DFT results

- Ta$_{2}$TiC$_{3}$(011) (Immm), Ti-terminated, with C beneath and, on the other side, C-terminated, with Ta, C and Ta beneath: r2SCAN mean E$_{surf}$ 3.17 J m⁻², mean direction-averaged surface stress (tensile positive) 0.4 N/m
- alpha-PbMgNa$_{2}$: r²SCAN + spin-orbit coupling (remark: The undoped crystal's own electrons and holes change the coefficient by 10 μV/K or more up to 10²⁰ per cm³ at 300 K, up to 10²⁰ at 600 K and up to 10²⁰ at 900 K, and the second set's often at heavier doping and lower temperature too. Those values, of which some even have their sign reversed, hang on the overlap, and on giving electrons and holes the same relaxation time. r2SCAN can close a real gap. HSE06 gives these bands no gap) undoped Seebeck coefficient α at 900 K (scattering rate ∝ DOS) -3 μV/K